Cu$_4$ZnO$_3$ (space group P2/m); DFT (r2SCAN); density: 6.81 g cm⁻³; crystal binding energy relative to isolated atoms: 3.93 eV/atom; DOS at E$_F$: 0.146 per eV per atom
glassy silicon yttrium magnesium lanthanum oxide (Y/(Si+Y+Mg+La) = 0.34, Mg/(Si+Y+Mg+La) = 0.12, La/(Si+Y+Mg+La) = 0.1); a learned potential; density: 3.952 g cm⁻³; atomic number density: 73.651 atoms/nm³; cation coordination number (average): 5.349
Fr$_2$SiO$_3$ (space group C2/m); DFT (PBEsol); density: 6.60 g cm⁻³; energy above the convex hull of competing phases: 16 meV/atom
Sc$_3$PdAl$_3$Si$_2$ (space group P-62m); DFT (r2SCAN); density: 4.09 g cm⁻³; energy above the convex hull of competing phases: -47 meV/atom; crystal binding energy relative to isolated atoms: 4.86 eV/atom; DOS at E$_F$: 0.40 per eV per atom